Computed values

CaCdMo2O8 in I-4 by SCAN -> electron effective mass 1.24 m_0
Ge2N2O in Cmc21, N_Ge by r2SCAN with HSE06 band edges -> ZPL for capture of a valence-band hole (initial charge state 0) 2.32 eV, relaxation energy for hole capture in charge state 0 0.81 eV, ⟨ħω⟩ (h⁺ capture, initial q = 0) 84 meV, classical NMP hole-capture barrier (initial charge state 0) 0.69 eV, Eem (radiative h⁺ capture, initial charge 0) 1.50 eV, free-to-bound emission linewidth at room temperature (hole capture in charge state 0) 0.64 eV